DFT results

r2SCAN run on SrAl2ThO6 (P4/mmm) finished: magnetic moment = 0.00 μB/formula unit